With r²SCAN, we obtain for the Sr-Ir-Ga compound SrIr4Ga6 (space group P-6m2) a plasma frequency of 3.93 eV, a √⟨v_F²⟩ of 5.81 ×10⁵ m/s, a ρ·λ of 20.0 ×10⁻¹⁶ Ω m², a minimum unscreened plasma frequency of 2.84 eV, a maximum Drude plasma frequency of 5.50 eV and a ρλ product along the best axis of 11.2 ×10⁻¹⁶ Ω m².

With r2SCAN+rVV10, we obtain for a neutral antimony monovacancy (V(Sb)) in indium aluminum antimonide In3AlSb4 (space group P-43m) (Sb-rich) a ΔEf without atomic relaxation of 3.64 eV.

In the lab, ThS (Fm-3m) shows a = 5.685 Å (cubic). Calculations on thorium monosulfide (ThS) (space group Fm-3m) with BEEF-vdW yield a cell length a of 5.734 angstrom.

With r2SCAN+rVV10, we obtain for C8H20Cl2N2O3Pt (space group P-1) a shortest H–O distance of 0.97 angstrom, a shortest N–H distance of 1.04 angstrom, a shortest H–C distance of 1.08 angstrom, a shortest C–O distance of 1.24 angstrom, a shortest N–C distance of 1.47 angstrom and a shortest Pt–O distance of 1.98 angstrom.

Calculations on a titanium antisite on the magnesium site (Ti(Mg)) in magnesium orthotitanate (Mg2TiO4) (space group P4_122) (site 4a at 0 0.25 0, in the growth that favours it most) with r2SCAN with HSE06 band edges yield a formation energy (charge +2, Fermi level at VBM) of -7.86 eV, a formation energy (charge +1, Fermi level at VBM) of -4.07 eV and a formation energy (charge -1, Fermi level at VBM) of 4.74 eV.

Calculations on the (0001) face of gadolinium copper germanide GdCuGe (space group P6_3/mmc) (terminated by a half layer of Gd, with CuGe beneath) with r²SCAN yield a magnetic moment within the atomic spheres of the uppermost Gd atoms of 7.11 μB.

With r²SCAN, we obtain for the barium gold gallium silicide BaAuGa2Si (space group Imm2) an ε2 at 3 eV excluding the intraband (Drude) term of 16 and an ε2 at 5 eV excluding the intraband (Drude) term of 6.7.

Calculations on NaCl-type thulium monotelluride (4f electrons in the valence) with DFT-LDA yield a ΔHf of -1.59 eV atom⁻¹.

Calculations on Pt4Se3S (space group I-42m) with GW (G₀W₀@HSE06) yield a calculated VBM–CBM gap of 1.44 eV.

Calculations on the nickel cobalt sulfide Ni2Co3S8 (space group P6_3mc) with HSE yield a calculated VBM–CBM gap of 0.00 eV.

Calculations on Rb7TlGe7SiTe12 (space group R3) with r2SCAN+rVV10 yield a calculated density of 4.70 g/cm^3, an E_compound − E_competing phases of 128 meV/atom and a cohesive energy of the solid of 3.03 eV atom⁻¹.

With r2SCAN+rVV10, we obtain for the potassium sodium mercury bromide KNaHg2Br6 (space group R-3) a Vzz at the K nucleus of 0.38 ×10²¹ V/m², a potassium electric field gradient (EFG) asymmetry parameter of 0.00, a magnitude of the K quadrupole coupling constant of 0.556 MHz, a highest NQR transition frequency for K of 0.278 MHz, a Vzz at the Na nucleus of 0.103 ×10²¹ V/m² and a sodium electric field gradient (EFG) asymmetry parameter of 0.00.